TiGeO3 (space group R-3) / r²SCAN / volume of the conventional unit cell (hexagonal axes): 435.3 Å³ / number of atoms in the cell: 30
TaW3Mo4 (space group Immm) / GGA-PBEsol / volume of the conventional unit cell: 251.6 Å³ / number of atoms in the cell: 16
HfMo5 (space group P4/mmm) / GGA-PBEsol / volume of the conventional unit cell: 96.33 Å³ / number of atoms in the cell: 6
ErCo2P (space group Pnma) / GGA-PBE / volume of the conventional unit cell: 223.7 Å³ / number of formula units Z: 4 / volume per atom: 13.98 Å³